First-principles data

According to r2SCAN+rVV10, In$_3$NbSn [R-3m] has a volume of 27 Å³ per atom.

According to DFT-r2SCAN, AgHg$_2$InS$_2$Se$_2$ [Cm] (remark: without LO-TO splitting) has a top optical phonon of 286 cm⁻¹.

At the r2SCAN+rVV10 with HSE06 band edges level, interstitial Cd in MgCdTe2 [R3m] (in the growth that favours it most) (remark: further charges may be stable) shows a formation energy with Fermi level at valence band top (charge +2) of -0.91 eV, a formation energy with Fermi level at valence band top (charge +1) of 0.65 eV and a formation energy with Fermi level at valence band top (charge 0) of 2.38 eV.

According to r2SCAN+rVV10, ordered Ba$_{1.5}$Sr$_{0.5}$Pt [C2/m] has a layer thickness between outermost nuclei of 3.46 Å, a layer spacing in the crystal of 7.30 Å and a shortest contact between layers of 4.73 Å.